Simulation summary

TaYB4 in Pbam, #55 was studied in r²SCAN, from the optical spectrum, where its plasma frequency of the Drude term equals 2.18 eV.
A Ba monovacancy in AlYBa2Se5 in P-1, #2 (2i site at (0.13, 0.48, 0.29)) was studied in r²SCAN+rVV10 with HSE06 band edges (remark: further charges may be stable), where its number of unpaired electrons in the +3 charge state equals 1, its number of unpaired electrons in the +2 charge state equals 0.00, its number of unpaired electrons in the -1 charge state equals 1 and its number of unpaired electrons in the -2 charge state equals 0.00.
Within SevenNet-0 (machine-learned potential), HgAg2SiO4 in I-42m, #121 is found to have a lowest ω_opt(Γ) (< 0 if imaginary) of 15.70 cm^-1.
Al2VO7H3 in C2/m, #12 was studied in r2SCAN meta-GGA, where its cell volume per atom equals 10.6 Å3/atom.
Os2SrP2 in I4/mmm, #139 was studied in r2SCAN meta-GGA, where its 4d-projected local density of states at the Fermi level per eV per strontium atom equals 0.15, its 5d-projected local density of states at the Fermi level per eV per osmium atom equals 0.48 and its 3p-projected local density of states at the Fermi level per eV per phosphorus atom equals 0.19.
Within HSE06 hybrid DFT, C on the Al site next to an Al monovacancy in sapphire (Al2O3) (remark: the host may rearrange around C_Al–v_Al(-7); C_Al–v_Al(-7) may not be converged; the host may rearrange around C_Al(-3); v_Al can rearrange into a lower defect) is found to have a binding energy (positive if bound) for Fermi level at the conduction band minimum of -1.41 eV.
Within r²SCAN+U+rVV10, Mn(OH)Cl in Pnma is found to have a monolayer thickness t (top to bottom atomic plane) of 3.86 Å, a repeat distance per layer in the bulk of 5.33 Å and a shortest interatomic distance between layers of 2.59 Å.
Within r2SCAN meta-GGA, In4Zn3MgLa2 in P-4m2, #115 is found to have a mean net atomic charge of La from Bader analysis of 1.44 e, a mean net atomic charge of Mg from Bader analysis of 1.45 e, a mean net atomic charge of Zn from Bader analysis of -0.43 e and a mean net atomic charge of In from Bader analysis of -0.76 e.
tetragonal InAgSe2 (r2SCAN+rVV10 optimized structure) was studied in PBE0, where its calculated smallest direct band-gap energy Eg,dir equals 1.52 eV. In the lab, InAgSe2 (I-42d) shows a band gap of 1.18 eV.
IrNaCs2F6 in R-3m, #166 was studied in r2SCAN meta-GGA, where its calculated electronic band gap equals 3.10 eV.
Within r²SCAN+rVV10, FeLa3Br3 in P21/m, #11 is found to have an energy above the convex hull of 63 meV per atom, an atomisation energy per atom of 4.46 eV atom⁻¹ and a crystallographic density Dx of 5.36 g/cc.
Within r²SCAN + SOC, electrons in SrAg2SiSe2S2 in C2 (remark: The undoped crystal's own electrons and holes change the coefficient by 10 μV/K or more up to 10¹⁸ per cm³ at 900 K, and the second set's often at heavier doping and lower temperature too. Those values hang on the gap, and on giving electrons and holes the same relaxation time. r2SCAN usually makes a gap too narrow. HSE06 gives these bands a gap of 1.35 eV) is found to have a peak τ-scaled power factor σS²/τ at 600 K under the constraint abs(S) ≥ 100 μV K⁻¹ of 6.1 ×10¹⁰ W/(m K² s) and a peak τ-scaled power factor σS²/τ at 900 K under the constraint abs(S) ≥ 100 μV K⁻¹ of 14 ×10¹⁰ W/(m K² s).